Computed values

hybrid DFT (HSE06) predicts that K3Nd2Sb3 (C2/m, no. 12) (remark: 4f levels left out) has a computed E_g (direct) of 0.52 eV.
DFT (r2SCAN) predicts that WMo2NiB3 (Cmcm) has a W-site V_zz of 7.51 ×10²¹ V/m², a W quadrupolar asymmetry parameter η_Q of 0.01, a Mo-site V_zz of -1.78 ×10²¹ V/m², a Mo quadrupolar asymmetry parameter η_Q of 0.26, a magnitude of e²qQ/h at the Mo site of 0.949 MHz and a highest ν_NQR(Mo) of 0.281 MHz.
MACE-MPA-0 (machine-learned potential) gives Lu3GeS2 (C2/c, no. 15) a lowest Γ-point phonon frequency excluding acoustic modes (imaginary reported as negative) of 60.98 cm^-1.
DFT (LDA) predicts that CaMgAgLa (Imm2, no. 44) (remark: doubtful: it includes the strain energy of another functional's geometry) has a mixing energy relative to CaMg2La and CaAg2La in the Fm-3m structure of 39.66 meV per atom.